formula, space group, theory, remark, result
Mn2MoO6 (manganese molybdenum oxide), #136, r2SCAN+U, -, magnetic moment 8.00 μB per formula unit
HfCoNiSi2, I-4m2, DFT-r2SCAN, other calculations of this phase find no net moment, total spin moment per formula unit 1.11 μB
LuS3 (lutetium sulfide), #63, r2SCAN+rVV10, -, total magnetic moment per formula unit 0.00 μB
intermetallic MnIrZnGa, #216, DFT-r2SCAN, -, net moment m per formula unit 3.8 μ_B
SrCu3Ge4O12, #204, r2SCAN+U, -, net magnetic moment 3.0 μB per formula unit
GaAl2As3 (gallium aluminum arsenide), #186, r2SCAN+rVV10, -, total spin moment 0.00 μB per formula unit
Co3AgCu2, P3m1, mBEEF, another spin order may be lower, net moment per formula unit 5.36 μB
intermetallic CoCu5, #6, HSE12, another spin order may be lower, net magnetic moment 1.98 μB per formula unit